Computed values

According to DFT-r2SCAN, LaNpN3 (Pnma, orthorhombic) has a net spin moment of 0.00 μB per atom.
At the DFT-r2SCAN level, Ca3(BO3)P (P6_3/mmc, hexagonal) shows an rms displacement of Ca along c at 298 K of 0.087 Å, a u_rms of Ca perpendicular to c at 298 K of 0.089 Å, an rms displacement of B along c at 298 K of 0.089 Å, a u_rms of B perpendicular to c at 298 K of 0.067 Å, an rms displacement of P along c at 298 K of 0.082 Å and a u_rms of P perpendicular to c at 298 K of 0.100 Å.
At the DFT-r2SCAN level, CoMnS4 (P2_1/c, monoclinic) shows a mean local plus induced spin moment per Co atom of 1.01 μB and a mean local plus induced spin moment per Mn atom of 1.01 μB.
According to r2SCAN+U, Tl2ZnPu3O12 (P-1, triclinic) has a distance to the convex hull of 222 meV per atom and a ρ_calc of 7.45 g/cm³.
According to DFT-r2SCAN, ordered Mg0.5Zn0.5Cu (Fm-3m, cubic) has a bulk modulus B_0 of 102 GPa.
According to DFT-r2SCAN, As_Si substitutional defect at the Si(111)/C49-TiSi2(131) interface (at a coverage of 1.3 × 10¹⁴ atoms cm⁻²) (remark: an idealized interface; this method failed its lab check) has an energy change on moving the impurity from the main interface site to a substitutional site in the silicon interior of 1.20 eV, a relative energy ΔE (Si site, Si atomic layer 6, main interface site = 0) of 1.02 eV, a relative energy (Si site in the 3rd Si atomic layer vs. main interface site) of 0.59 eV, a relative energy when substituting for Si in the first Si atomic layer (main interface site = 0) of 0.00 eV, a relative energy of the impurity substituting for Si in the first C49-TiSi2 atomic layer, referenced to the main interface site of 0.38 eV and a site energy of the impurity at a bulk Si lattice site in C49-TiSi2 with respect to the main interface site of 1.28 eV.
At the r2SCAN+rVV10 shifted to the HSE06 gap level, Cs2Mn3Se4 (Ibam) shows a n_∞ of 2.18, an electronic contribution to the dielectric constant of 4.75, a real refractive index (589 nm) of 2.29, a Δn (long-wavelength limit) of 0.071, a Δn at 589 nm of 0.091 and an Abbe number (ν_d) of 15.
According to r2SCAN+rVV10, Mg2TeSe (R3m) has a stiffness coefficient c11 of 68.1 GPa, a stiffness coefficient c12 of 32.8 GPa, a stiffness coefficient c13 of 29.0 GPa, a stiffness coefficient c33 of 73.7 GPa, a stiffness coefficient c44 of 12.7 GPa and a stiffness coefficient c14 of -6.2 GPa.
At the r2SCAN+U level, red-phase NaCoPO4 shows a mean atomic volume of 11.3 A^3/atom.
According to r2SCAN with HSE06 band edges, a missing Sr atom (VSr) in SrY2O4 (Fd-3m, cubic) has a number of unpaired electrons (q = -2) of 0.00.
At the r2SCAN+U level, CaMg14MnO16 (P4/mmm, tetragonal) shows a m_e* (DOS) of 0.36 m₀, a conduction-band effective DOS at 300 K of 5.5e+18 per cm³, a gap to the next-higher conduction band in the same spin channel of 1.18 eV, a m_h of 3.5 m₀, a m_dh* of 6.8 m₀ and an effective DOS N_v (T = 300 K) of 4.5e+20 per cm³.
According to DFT-HSE06, the (100) surface of RbLiBr2 (Cmcm) (ending in RbLiBr2 over RbLiBr2, from the bulk band edges) has an E_vac − E_VBM of 7.03 eV.
At the r2SCAN shifted to the HSE06 gap + SOC level, Li2ZrI6 (R-3, rhombohedral) shows a computed absorption onset relative to the band gap of 0.13 eV, a lowest photon energy with direct absorption coefficient α_dir ≥ 10 μm⁻¹ of 2.62 eV, a direct absorption coefficient at 589 nm of 0.00 per μm and a theoretical maximum power conversion efficiency of a 0.5 μm thick solar cell from direct absorption of 14.7 %.
According to DFT-PBEsol, ordered Si0.5Ge0.5 (P-6m2, hexagonal) has a mean atomic volume of 21.2 A^3/atom.
At the DFT-r2SCAN level, IrZn15 (P-6m2, hexagonal) shows a L* (CIELAB colour) of 84, a color coordinate a* of 2, a color parameter b* of -3 and a CIELAB chroma C* of 3.
At the DFT-r2SCAN level, Ti4Zn3Al (Pmmm, orthorhombic) shows a ρ_calc of 5.53 g/cm³, an energy above the lowest-energy combination of other phases of -1 meV per atom, an E_coh of 3.65 eV/atom and a density of states at the Fermi energy of 0.46 per eV per atom.
At the DFT-r2SCAN level, CaTa2O6 (C2/m, monoclinic) shows an effective mass of holes at 11° to the bc-plane normal of 0.92 m₀, a hole effective mass m_h* at 11° from [001] of 1.9 m₀ and a b-axis hole effective mass of 19 m₀.
At the DFT-r2SCAN level, γ-Li3BN2 shows a hole effective mass in the ab plane of 1.6 m₀.
According to r2SCAN, against HSE06's band edges, Y-site Ca (CaY) in M'-YTaO4 (P2/c, monoclinic) has a min(E_T − E_V, E_C − E_T) for the deepest defect level of 0.89 eV, an acceptor charge transition level referenced to the VBM of 0.89 eV, a classical energy barrier to non-radiative capture at the defect of 2.08 eV and an acceptor-related emission peak energy of 3.40 eV.
According to HSE06 + SOC, free holes in SrAlB3O7 (Cmme, orthorhombic) has a thermopower at 900 K for a doping level of 1e+18 cm⁻³ of 816 μV/K, a thermopower at 900 K for a doping level of 1e+19 cm⁻³ of 618 μV/K, a thermopower at 900 K for a doping level of 1e+20 cm⁻³ of 420 μV/K and a thermopower at 900 K for a doping level of 1e+21 cm⁻³ of 226 μV/K.
At the DFT-r2SCAN level, CuV2O6 (P-1, triclinic) (remark: without LO-TO splitting) shows a maximum zone-center phonon frequency (no LO-TO splitting) of 959 cm^-1.
According to DFT-r2SCAN, YbCr2Si2 (I4/mmm, tetragonal) has a bare conduction-electron plasma energy E_p of 3.19 eV, a minimum unscreened plasma energy over polarizations of 2.53 eV, a position of the lowest plasmon resonance of 16.99 eV, a solar-weighted absorptance of an optically thick sample of 51 %, a visible light transmission (VLT) through a 10 nm film of 26 % and a hyperbolic bandwidth of 0.00 eV.
At the r2SCAN with HSE06 band edges level, interstitial N in CaSiN2 (Pbca) (remark: further charges may be stable) shows a transition level ε(3+/1+) measured down from the CBM of 4.29 eV, a transition level ε(1+/0) measured from the VBM of 1.08 eV, a transition level ε(1+/0) measured down from the CBM of 3.67 eV, a transition level ε(0/1-) measured from the VBM of 1.96 eV and a transition level ε(0/1-) measured down from the CBM of 2.79 eV.
At the r2SCAN+U level, MgMo2O2(PO4)2 (P-1, triclinic) shows a one-dimensional rms displacement of Mg atoms at 298 K of 0.078 Å, a one-dimensional rms displacement of Mo atoms at 298 K of 0.061 Å, a one-dimensional rms displacement of P atoms at 298 K of 0.062 Å and a one-dimensional rms displacement of O atoms at 298 K of 0.087 Å.
At the r2SCAN + SOC level, SrGaGeH (P3m1) (remark: The undoped crystal's own electrons and holes change the coefficient by 10 μV/K or more up to 10¹⁸ per cm³ at 900 K, and the second set's often at heavier doping and lower temperature too. Those values hang on the gap, and on giving electrons and holes the same relaxation time. r2SCAN usually makes a gap too narrow. HSE06 gives these bands a gap of 0.97 eV) shows an undoped a-axis Seebeck coefficient at 600 K of -229 μV/K, an undoped a-axis Seebeck coefficient at 900 K of -186 μV/K, an intrinsic c-axis thermopower at 600 K of -78 μV/K and an intrinsic c-axis thermopower at 900 K of -97 μV/K.
According to TASK, Cd2Pb2SSe3 (P3m1) has a computed bandgap of 2.19 eV.
At the DFT-r2SCAN level, Ca2Pd5Zn2Ga (P4/mbm, tetragonal) shows a per-atom electron population of the occupied Ga(4p) states of 2.5 and an E_F-referenced center of mass of the occupied Ga 4p partial DOS of -2.70 eV.
According to DFT-r2SCAN, Na4RuH6 (R-3c, rhombohedral) has an absolute value of the nuclear quadrupole coupling constant of hydrogen of 0.058 MHz and a highest pure quadrupole resonance frequency of hydrogen of 0.044 MHz.
At the r2SCAN-L level, ReCo2Ge (Fm-3m, cubic) (with the lattice vectors of MnCo2Ge) shows a net spin moment of 0.98 μB per atom.
According to DD-RSH-CAM, BaB2GeO6 (R-3, rhombohedral) (under uniaxial strain of +1.5% in the [0001] direction) has a computed minimum direct energy gap of 8.844 eV.
According to PET-MAD-S 1.6 (machine-learned potential), AgAlHBr3 (P1, triclinic) has a Hill-averaged shear modulus G_H of 3.95 GPa, a VRH Young's modulus of 9.98 GPa, a Hill-averaged Poisson ratio of 0.262, a polycrystalline longitudinal sound velocity of 1.870 km s⁻¹, a v_t (polycrystal) of 1.062 km s⁻¹ and an elastic-constant Debye temperature T_D of 113.6 K.
At the r2SCAN shifted to the HSE06 gap level, Cs3KZn2Sn2 (Pm) shows a computed absorption onset relative to the band gap of 0.03 eV, a lowest photon energy with direct absorption coefficient α_dir ≥ 10 μm⁻¹ of 1.60 eV, a direct absorption coefficient at 589 nm of 40 per μm and a theoretical maximum power conversion efficiency of a 0.5 μm thick solar cell from direct absorption of 27.1 %.